{"formula": "LiSnP", "sg": "P4/nmm, tetragonal", "xc": "RPBE", "remark": "doubtful: it includes the strain energy of another functional's geometry", "formation energy from the elements [eV atom⁻¹]": -0.1}
{"formula": "K2MgPdF6", "sg": "C2/m, monoclinic", "case": "NM calculation", "xc": "rev-vdW-DF2", "formation energy from the elements [eV atom⁻¹]": -2.7}
{"formula": "PbSn(AsO4)2", "sg": "C2/m, monoclinic", "xc": "DFT-r2SCAN", "formation energy from the elements [eV atom⁻¹]": -1.5}
{"formula": "RbTiF5", "sg": "P21, monoclinic", "xc": "r²SCAN+U", "formation energy from the elements [eV atom⁻¹]": -3.6}
{"formula": "ThZn2", "sg": "P6/mmm", "xc": "DFT-r2SCAN", "formation energy from the elements [eV atom⁻¹]": -0.3}
{"formula": "CsBePO4", "sg": "P-3m1", "xc": "DFT-r2SCAN", "formation energy from the elements [eV atom⁻¹]": -2.7}
{"formula": "Tl2PtI4Cl2", "sg": "P42/mnm, tetragonal", "xc": "r²SCAN+rVV10", "formation energy from the elements [eV atom⁻¹]": -0.6}
{"formula": "Zr3CN2", "sg": "I4/mmm, tetragonal", "xc": "DFT-PBEsol", "formation energy from the elements [eV atom⁻¹]": -1.6}
{"formula": "MoSI", "sg": "F-43m", "xc": "DFT-r2SCAN", "formation energy from the elements [eV atom⁻¹]": -0.7}
{"formula": "Fe2ZrSi2", "sg": "I4/mmm, tetragonal", "xc": "DFT-PBEsol", "formation energy from the elements [eV atom⁻¹]": -0.7}
{"formula": "Sr4In2N", "sg": "Cmmm, orthorhombic", "xc": "DFT-r2SCAN", "formation energy from the elements [eV atom⁻¹]": -0.6}
{"formula": "NaHgAs", "sg": "Pbcm", "xc": "r²SCAN+rVV10", "formation energy from the elements [eV atom⁻¹]": -0.3}
{"formula": "VNb2C", "sg": "P63/mmc, hexagonal", "xc": "PET-OMat-S (machine-learned potential)", "remark": "not the ground state", "formation energy from the elements [eV atom⁻¹]": -0.2}
{"formula": "Ag4TeSe3S4", "sg": "P1, triclinic", "xc": "DFT-PBEsol", "formation energy from the elements [eV atom⁻¹]": 0.0}
{"formula": "In2GaAl2As5", "sg": "Cm, monoclinic", "xc": "DFT (LDA)", "remark": "doubtful: it includes the strain energy of another functional's geometry", "formation energy from the elements [eV atom⁻¹]": -0.3}
{"formula": "Ni2O(OH)3", "sg": "Cm, monoclinic", "xc": "r²SCAN+rVV10", "formation energy from the elements [eV atom⁻¹]": -1.1}
{"formula": "KAg2F7", "sg": "C2", "xc": "DFT-r2SCAN", "formation energy from the elements [eV atom⁻¹]": -1.6}
{"formula": "ThPt5Ga", "sg": "R-3m, rhombohedral", "xc": "DFT-r2SCAN", "formation energy from the elements [eV atom⁻¹]": -0.8}
{"formula": "W4Ir", "sg": "I4/m, tetragonal", "xc": "DFT-r2SCAN", "formation energy from the elements [eV atom⁻¹]": 0.1}
{"formula": "BaMg2", "sg": "Fd-3m, cubic", "experiment": "BaMg2 (Laves phase, P63/mmc): formation enthalpy -6.4 kJ/mol, or -0.022 eV/atom", "xc": "r²SCAN+rVV10", "formation energy from the elements [eV atom⁻¹]": -0.1}
{"formula": "Na2SnSe3", "sg": "P21/c, monoclinic", "xc": "r²SCAN+rVV10", "formation energy from the elements [eV atom⁻¹]": -0.9}
{"formula": "(NO2)BiF6", "sg": "Cmmm, orthorhombic", "xc": "r²SCAN+rVV10", "formation energy from the elements [eV atom⁻¹]": -1.5}
{"formula": "MgWO4", "sg": "Pbcn, orthorhombic", "experiment": "MgWO4 (P2/c): formation enthalpy -345.2 kcal/mol (298 K)", "xc": "r²SCAN+rVV10", "formation energy from the elements [eV atom⁻¹]": -2.6}
{"formula": "EuSeO3", "sg": "R3m", "xc": "DFT-r2SCAN", "formation energy from the elements [eV atom⁻¹]": -1.9}